Computed values

| compound | space group | method | remark | formation energy [eV per atom] | observed |
|---|---|---|---|---|---|
| Cl1 In1 Te1 | C2/m, no. 12 | r²SCAN+rVV10 | - | -0.82 | - |
| Y3CuS2 | Immm | r²SCAN | - | -1.55 | - |
| Ba6Mg7 | R-3m | r²SCAN | - | -0.02 | - |
| Hf2 Pd1 | I4/mmm, no. 139 | r²SCAN | - | -0.52 | - |
| Tl2S | R3 | SCAN | - | -0.39 | Tl2S (anti-CdI2 type): formation enthalpy -97 kJ/mol, or -0.335 eV/atom |
| LaZnPO | P4/nmm | r²SCAN+rVV10 | - | -2.12 | - |
| Ru6 Si5 Ti1 | Cmmm, no. 65 | OFR2 | doubtful: it includes the strain energy of another functional's geometry | -0.68 | - |
| Cr1 Ga1 O6 Sb1 | P4_2nm, no. 102 | r²SCAN+U | - | -1.93 | - |
| Gd2TiO5 | Pnma | r²SCAN | - | -3.66 | - |
| Ag3 Ga1 Mg4 | P4/mmm, no. 123 | r²SCAN | - | -0.19 | - |
| Ag4 Cd2 S1 Se1 Si2 Te6 | P1, no. 1 | MACE-MPA-0 (machine-learned potential) | - | -0.25 | - |
| C14H18N4O3 | P-1, no. 2 | r²SCAN+rVV10 | - | -0.20 | - |